Simulation summary

According to r2SCAN+U, Cu2FeI4 (I-42m) has a net moment per formula unit of 0.00 μB.